First-principles data

formula & symmetry & method & result \\
\hline
half-Heusler lithium zinc antimonide & - & r2SCAN & mean Bader charge (Li) 0.87 e; mean Bader charge (Zn) 0.31 e; mean Bader charge (Sb) -1.18 e \\
MgRuSn & Imma & r2SCAN & mean Bader charge (Mg) 1.55 e; mean Bader charge (Ru) -1.47 e; mean Bader charge (Sn) -0.08 e \\
orthorhombic La$_{3}$YS$_{4}$ & Cmmm, #65 & r2SCAN & mean Bader charge (La) 1.54 e; mean Bader charge (Y) 1.81 e; mean Bader charge (S) -1.61 e \\
monoclinic Ru$_{2}$AsP$_{3}$ & Pm, #6 & r2SCAN & mean Bader charge (Ru) 0.14 e; mean Bader charge (As) 0.03 e; mean Bader charge (P) -0.11 e \\
orthorhombic Cs$_{5}$NbS$_{4}$F$_{2}$ & Amm2, #38 & r2SCAN+rVV10 & mean Bader charge (Cs) 0.85 e; mean Bader charge (Nb) 1.95 e; mean Bader charge (S) -1.10 e; mean Bader charge (F) -0.89 e \\
tetragonal FrMg$_{4}$Sb$_{3}$ & P4/mmm, #123 & r2SCAN+rVV10 & mean Bader charge (Fr) 0.76 e; mean Bader charge (Mg) 1.54 e; mean Bader charge (Sb) -2.31 e \\
monoclinic Sn$_{2}$S$_{3}$ (ditin trisulfide) & P2$_{1}$/m, #11 & r2SCAN+rVV10 & mean Bader charge (Sn) 1.38 e; mean Bader charge (S) -0.92 e \\
tetragonal Ba$_{2}$Au$_{4}$GaSn$_{3}$ & P$\bar{4}$m2, #115 & r2SCAN & mean Bader charge (Ba) 1.31 e; mean Bader charge (Au) -0.97 e; mean Bader charge (Ga) 0.27 e; mean Bader charge (Sn) 0.33 e \\